Calculated properties

Crystal, Symmetry, System, Functional, Remark, Result
CuNi2P2O8, #14, -, r2SCAN+U and HSE06, -, high-frequency relative permittivity 3.20; lattice contribution to the static dielectric constant 3.37; refraction index 1.79; linear birefringence 0.072; sub-bandgap reflectance 0.080; electronic dipole polarizability 14.3 Å³ per formula unit
ZnNpO4, Cmmm, -, DFT (r2SCAN), -, E(VB) − E(VB−1) in the spin channel of the valence-band maximum 0.54 eV
YPt3As, I4mm, "(100) surface, 4.0 Å film", HISS, doubtful: it includes the strain energy of another functional's geometry, specific surface energy 1.35 J m⁻²
MgMn2Ga2, P4/mbm, -, DFT (r2SCAN), -, density of states at the Fermi energy 0.22 per eV per atom
Cu3NbS4 (110) (P-43m)/GaAs (110) (F-43m) interface, -, -, r2SCAN+rVV10, -, shortest film–substrate distance 2.30 Å
Nb5Ca3Ba8O24, #139, -, DFT (r2SCAN), -, width of the energy window where the principal components of Re ε differ in sign 0.00 eV; CIELAB chroma C*_ab 3; lightness in CIE L*a*b* colour space 43; CIE a* -1; b* (yellowness/blueness) -3; smallest principal plasma frequency ħω_p 0.29 eV
Sn2PtFeTa2, #122, at 600 K, DFT (r2SCAN), -, frequency below which phonons contribute 50% of κ_L 56 cm⁻¹; frequency below which phonons contribute 90% of κ_L 126 cm⁻¹
MoTaSe3Te, #8, "2D slab, 1 layer", r2SCAN+rVV10, -, energy of cleavage 0.34 J m⁻²